Calculated properties

When a (110)-oriented surface of Al2CuNi (P4/mmm) (d_slab = 4.1 Å) is calculated with HSE, the computed band gap is 0.0 eV. When a random alloy of CaV0.375Zr0.625O3 (Pnma) is calculated with HSE, the computed band gap is 2.8 eV.